DFT results

1. GaS in I4/mmm: SCAN cell volume V 142.1 Å³, number of atoms in the cell 8
2. InGa3AsPSb2 in I212121: PBEsol unit cell volume 839.5 Å³, number of formula units Z 4, volume per atom 26.23 Å³